Computed values

Task: estimate the r²SCAN result for KPdPaS3 [Cmcm].
Answer: elastic constant (C11) 116 GPa, elastic constant (C12) 22.6 GPa, elastic constant (C13) 9.1 GPa, elastic constant (C22) 42.8 GPa, elastic constant (C23) 20.9 GPa and elastic constant (C33) 141 GPa

Task: estimate the r²SCAN result for SrMgIn2 [P4/mmm].
Answer: mean Bader basin volume (Sr) 21.4 Å³, mean Bader basin volume (Mg) 8.4 Å³ and mean Bader basin volume (In) 39.9 Å³

Q: What does r2SCAN with HSE06 band edges give for a substitutional S atom (S_Si) in Si-I (remark: further charges may be stable)?
A: The unpaired electrons (charge +2) is 0.00, the unpaired electrons (charge +1) is 1 and the unpaired electrons (charge 0) is 0.00.

Q: What does r2SCAN+U give for MnSnO3 [Pnma]?
A: The elastic constant (C44) is 79.6 GPa, the elastic constant (C55) is 82.4 GPa and the elastic constant (C66) is 76.8 GPa.

Task: estimate the r2SCAN+rVV10 result for K2TcBr4Cl2 [C2/m].
Answer: distance to the next valence band of its spin 0.07 eV

Q: What does r²SCAN give for InNbS2 [P-6m2]?
A: The states at the Fermi level is 0.40 per eV per atom.

Task: estimate the r2SCAN+rVV10 result for CaY2Te3 [P-3m1].
Answer: daylight through a 10 nm film 82 %, width of hyperbolic range 0.51 eV and mean interband ε2 from 800 to 2500 nm 12

Task: estimate the r²SCAN result for CsAlTiO4 [Imm2].
Answer: mean electron mass 26.00 electron masses

Q: What does HSE give for a native O interstitial complexed with Zr-site Nb (O_i–Nb_Zr) in monoclinic ZrO2 [P2_1/c]?
A: The binding energy (positive if they attract) (Fermi level at the host's own trapped hole's level) is -0.94 eV, the binding energy (positive if they attract) (Fermi level at mid-gap) is 0.52 eV and the binding energy (positive if they attract) (between neutral defects) is 1.14 eV.

Task: estimate the r²SCAN result for the random-alloy phase of Al3.75Ru0.25C3 [R-3m].
Answer: mixing energy 80.4 meV/atom, interaction parameter 2.401 eV per shared site, net spin moment 0.00 μB/atom, density 3.34 g/cm³ and volume above Vegard's law 0.7 %

Task: estimate the r2SCAN with HSE06 band edges result for the Be/ZnTe(001) contact (remark: this method failed a lab check: a barrier's change between two contacts on one III–V crystal; this method failed a lab check: a barrier's change between two nitrides or other such compounds on Si or Ge).
Answer: electron barrier 1.33 eV and hole barrier 0.63 eV

Q: What does r2SCAN+rVV10 give for CsLi2Cl2F [Cmcm]?
A: The energy above hull is 71 meV/atom, the cohesive energy is 3.74 eV/atom and the density is 2.78 g/cm³.